## NaRbSO$_{4}$ (P31c)
HSE06 results
calculated smallest direct gap: 6.50 eV
calculated E$_{g}$ (with SOC): 6.50 eV

## scheelite-type VLuO$_{4}$, (101)-oriented surface, 4.5 Å film
PBEsol results
conduction band minimum below the vacuum level: 3.68 eV

## HgCd$_{3}$SeTe$_{3}$ (R3m)
PET-OMAD-S (machine-learned potential) results
G$_{H}$: 13.65 GPa
E$_{Hill}$: 36.95 GPa
c$_{11}$: 64.36 GPa
c$_{12}$: 32.55 GPa
c$_{13}$: 28.63 GPa
c$_{33}$: 69.97 GPa

## Sn$_{2}$Zn$_{2}$SrBa (P-3m1)
r2SCAN results
incompressibility: 41 GPa

## InBi$_{2}$S$_{4}$ (Pbam)
r²SCAN+rVV10 results
N(E$_{F}$) including spin-orbit coupling: 0.48 per eV per atom

## BiPtBaO$_{6}$ (P312)
PBEsol results
mean atomic volume: 16.2 Å3/atom

## Ge$_{2}$SiO$_{6}$ (P4$_{2}$/mnm), temperature: 300, grain: 20
Boltzmann equation in r²SCAN results
average lattice thermal conductivity at room temperature from the Boltzmann transport equation with r2SCAN: 36.44 W/mK
lowest principal lattice thermal conductivity at room temperature from the phonon Boltzmann equation with r2SCAN force constants: 33.47 W/mK
highest-to-lowest directional ratio of lattice thermal conductivity κ$_{l}$ at room temperature obtained by solving the BTE with r2SCAN force constants: 1.27
mean relative phonon linewidth at room temperature (BTE, r2SCAN): 0.74 %
coherence fraction κ$_{C}$/(κ$_{P}$ + κ$_{C}$) at room temperature from r2SCAN BTE calculations: 1.36 %
r²SCAN κ$_{l}$,avg at room temperature and grain size d = 20 nm: 10.2 W/mK

## CsCl-type AlNi
PBEsol+DMFT results
largest screened d-shell local moment in the paramagnetic phase: 0.048 μ_B
maximum short-time (τ = 0) d-shell moment: 0.929 μ_B
mass enhancement m*/m: 1.155